First-principles data

| formula | symmetry | functional | mean Bader charge (Mn) [e] | mean Bader charge (Ni) [e] | mean Bader charge (P) [e] |
|---|---|---|---|---|---|
| MnNi$_2$P | Pnma, No. 62 | r2SCAN | 0.91 | -0.10 | -0.71 |